1. Sr4Hg5La (P4/mmm): r²SCAN+rVV10 unit cell volume 301.4 Å³, number of atoms in the cell 10
2. Fe1 O10 Si4 Zn1 (P4/ncc): r²SCAN+U unit cell volume 772.5 Å³, number of atoms in the cell 64
3. orthorhombic Ru2Si3: DFT (r2SCAN) unit-cell volume 548.8 Å³, number of formula units Z 8
4. manganese sulfide (MnS2) (Fd-3m): DFT (PBEsol) cell volume (48 atoms) 820.1 Å³